- Sc2RuZn3 (R-3m, #166): r2SCAN 3d-projected electron count per Sc site in the occupied bands 2.0, barycentre of the filled part of the Sc 3d band referenced to the Fermi energy -1.79 eV, 4d-projected electron count per Ru site in the occupied bands 7.8, barycentre of the filled part of the Ru 4d band referenced to the Fermi energy -2.17 eV, 3d-projected electron count per Zn site in the occupied bands 9.9, barycentre of the filled part of the Zn 3d band referenced to the Fermi energy -7.45 eV